DFT results

monoclinic Zr₄Fe₄AlGa [C2/m, no. 12]
functional: SevenNet-l3i5 (machine-learned potential)
unit cell volume: 323.6 Å³
number of formula units Z: 2

rock-salt rubidium iodide [Fm3̄m, no. 225]
functional: rev-vdW-DF2
volume of the conventional unit cell: 395.9 Å³
number of atoms in the cell: 8

hexagonal Li₅Pt [P6̄2m, no. 189]
functional: HSE06
cell volume (6 atoms): 91.68 Å³
volume per atom: 15.28 Å³

rhombohedral Sn₅STe₄ [R3̄m, no. 166]
functional: r2SCAN
unit-cell volume (hexagonal axes): 917.9 Å³
number of formula units Z: 3
volume per atom: 30.60 Å³